Task: estimate the r²SCANh result for Ba8ZrTi7O24 (I4mm).
Answer: theoretical energy gap 3.11 eV

Task: estimate the r2SCAN meta-GGA result for orthorhombic Nb4PdAg (Cmmm) (lattice parameters set to Zr4PdAg values).
Answer: theoretical energy gap 0.00 eV